DFT results

Compound; Symmetry; Method; Remark; Result
Nb3MoRu2; P4/mmm; r²SCAN; -; "unit cell volume 96.56 Å³; number of atoms in the cell 6"
hollandite-type manganese dioxide; -; HSE06; not the ground state; "unit cell volume (Z = 8) 267.2 Å³; volume per atom 11.13 Å³"